{"formula": "Sr3Sb2P", "sg": "P-62m", "xc": "PET-MAD-S 1.6 (machine-learned potential)", "cell volume V (12 atoms) [Å³]": 410.3}
{"formula": "GeO2", "sg": "#12", "xc": "SevenNet-0+D3(BJ) (machine-learned potential)", "cell volume [Å³]": 181.2, "number of atoms in the cell": 18}
{"formula": "BaMo2(PO4)3", "sg": "#9", "xc": "r2SCAN+U", "unit cell volume (72 atoms) [Å³]": 1021}
{"formula": "CsCe2CuTe4", "sg": "#63", "xc": "r2SCAN+rVV10", "unit cell volume [Å³]": 1130, "number of formula units Z": 4, "volume per atom [Å³]": 35.30}
{"formula": "SrCaMgPBi", "sg": "#36", "xc": "PBEsol", "volume of the unit cell (20 atoms) [Å³]": 568.6, "volume per atom [Å³]": 28.43}
{"formula": "Hg2PI", "sg": "#156", "xc": "LDA", "volume of the conventional unit cell [Å³]": 119.4, "number of formula units Z": 1}
{"formula": "SiAs2O7", "sg": "#176", "xc": "MACE-MPA-0 (machine-learned potential)", "volume of the unit cell (Z = 2) [Å³]": 271.0}
{"formula": "Y6AlGaN2", "sg": "Fm-3m", "xc": "MACE-MPA-0 (machine-learned potential)", "volume of the conventional unit cell [Å³]": 868.6, "number of atoms in the cell": 40, "volume per atom [Å³]": 21.71}
{"formula": "RbMoAs", "sg": "#176", "xc": "r2SCAN", "volume of the unit cell (Z = 6) [Å³]": 545.6}
{"formula": "SrReO3", "sg": "P63mc", "xc": "MACE-MPA-0 (machine-learned potential)", "remark": "doubtful: it relaxed to a cell whose proportions differ from the given one's by over 8%", "unit cell volume [Å³]": 143.9, "number of atoms in the cell": 10}
{"formula": "open-framework Si (Si24)", "sg": "#63", "xc": "PET-MAD-S 1.6 (machine-learned potential)", "cell volume V (24 atoms) [Å³]": 523.3, "volume per atom [Å³]": 21.80}
{"formula": "InCu3", "sg": "#187", "xc": "r2SCAN", "unit cell volume [Å³]": 58.07, "number of formula units Z": 1}
{"formula": "AlBNP", "sg": "#156", "xc": "PBE", "unit cell volume [Å³]": 46.55, "number of atoms in the cell": 4}
{"formula": "Ni2Mo2Si3Ge", "sg": "#99", "xc": "WC", "volume of the unit cell [Å³]": 103.6, "number of formula units Z": 1, "volume per atom [Å³]": 12.94}
{"formula": "NbTi3Si4", "sg": "Pm", "xc": "PET-MAD-S 1.6 (machine-learned potential)", "unit cell volume [Å³]": 119.1, "number of atoms in the cell": 8, "volume per atom [Å³]": 14.89}
{"formula": "MnP-type RhGe", "xc": "PET-MAD-S 1.6 (machine-learned potential)", "unit cell volume [Å³]": 122.2, "number of atoms in the cell": 8}